Computed values

We ran SevenNet-0 (machine-learned potential) on CoYSi [#129] and found that its unit cell volume is 106.5 Å³ and its number of atoms in the cell is 6. We ran SOGGA on CoLiSi<sub>2</sub>O<sub>6</sub> [#146] and found that its unit cell volume (hexagonal axes) is 236.3 Å³ and its number of atoms in the cell is 30. When InZnScC<sub>2</sub> [#115] is calculated with optB88-vdW, the unit cell volume (Z = 1) is 78.37 Å³. When Pt<sub>3</sub>NbTa [#63] is calculated with WC, the unit cell volume (Z = 4) is 317.0 Å³. We ran revTPSS on AcB<sub>6</sub> [#221] and found that its unit cell volume (7 atoms) is 73.15 Å³ and its volume per atom is 10.45 Å³. When BiYO<sub>4</sub> [#141] is calculated with HSE, the unit cell volume (24 atoms) is 371.1 Å³ and the volume per atom is 15.46 Å³. When CuBeS<sub>2</sub> [#115] is calculated with DFT-LDA, the unit cell volume is 59.71 Å³ and the number of formula units Z is 1. When Cd<sub>4</sub>CsN<sub>2</sub>As [#123] is calculated with r²SCAN, the unit cell volume (8 atoms) is 181.1 Å³. We ran r²SCAN on CsLi2VO4 [Imm2] and found that its unit cell volume is 293.3 Å³ and its number of formula units Z is 2. We ran vdW-DF2 on Ta<sub>2</sub>SrO<sub>6</sub> [#12] and found that its unit cell volume (Z = 2) is 281.8 Å³ and its volume per atom is 15.66 Å³. When TiCuRhGa [F-43m] is calculated with HSE, the unit cell volume (Z = 4) is 221.4 Å³ and the volume per atom is 13.84 Å³. When UB<sub>2</sub>O<sub>6</sub> [#15] is calculated with r2SCAN+rVV10, the unit cell volume is 447.8 Å³ and the number of atoms in the cell is 36. We ran PET-MAD-S 1.6 (machine-learned potential) on Zn<sub>2</sub>Hg<sub>4</sub>CdMgTe<sub>8</sub> [#8] and found that its unit cell volume is 1072 Å³ and its number of atoms in the cell is 32. We ran SCAN on Au<sub>6</sub>SbAsO<sub>8</sub> [#195] and found that its unit cell volume (16 atoms) is 231.5 Å³. When ordered Mg<sub>0.5</sub>Zn<sub>0.5</sub>O [#187] is calculated with GGA-PBE, the unit cell volume (4 atoms) is 46.65 Å³. We ran r²SCAN on ordered Ga<sub>0.5</sub>Al<sub>0.5</sub>SiO<sub>3</sub> [#1] and found that its unit cell volume (20 atoms) is 294.0 Å³.